Crystal, Symmetry, Method, Result
Y3PAs2, I4/mmm, DFT-PBEsol, unit-cell volume (12 atoms) 277.9 Å³
Hg₃CdSe₂Te₂, "R3m, no. 160", DFT (LDA), unit-cell volume (hexagonal axes) 740.6 Å³; number of formula units Z 3; volume per atom 30.86 Å³
La2GaAlSi4, Amm2, DFT-PBEsol, unit-cell volume 314.7 Å³; number of formula units Z 2
Hg2Zn2S3Te, R3m, DFT-PBEsol, unit-cell volume (hexagonal axes) 581.1 Å³; number of formula units Z 3
HfTi₂GeO₈, "Cmmm, no. 65", SevenNet-0 (machine-learned potential), unit-cell volume (Z = 2) 264.2 Å³
Ge₅C₇, "Cm, no. 8", DFT-r2SCAN, unit-cell volume 268.1 Å³; number of formula units Z 2; volume per atom 11.17 Å³
ThGaAl₄₄Si₁₄, "P4/m, no. 83", DFT-r2SCAN, unit-cell volume 949.2 Å³; number of formula units Z 1
HfPdZn4, P6/mmm, MACE-MPA-0 (machine-learned potential), unit-cell volume 93.90 Å³; number of atoms in the cell 6
NiAs-type MgSe, P63/mmc, DFT-r2SCAN, unit-cell volume 81.81 Å³; number of atoms in the cell 4
Cs2CaCl4, I4/mmm, HSEsol, unit-cell volume 484.8 Å³; number of formula units Z 2; volume per atom 34.63 Å³
GeAs₂Te, "R3̄m, no. 166", r²SCAN+rVV10, "unit-cell volume (hexagonal axes, 24 atoms) 599.3 Å³"
vanadyl arsenate, "P4/n, no. 85", DFT-r2SCAN, unit-cell volume 172.2 Å³; number of atoms in the cell 14